DFT-r2SCAN gives cubic ScNb<sub>3</sub>N<sub>4</sub> in Pm-3m, #221 a bulk elastic modulus of 300 GPa.

DFT-r2SCAN predicts that Na3BP2 in P21/c has a bulk elastic modulus of 26 GPa.

r2SCAN+rVV10 predicts that triclinic C<sub>22</sub>H<sub>16</sub>N<sub>2</sub> in P-1, #2 has a bulk elastic modulus of 14 GPa.

DFT-r2SCAN gives ScMgNi in Cmcm a bulk elastic modulus of 64 GPa.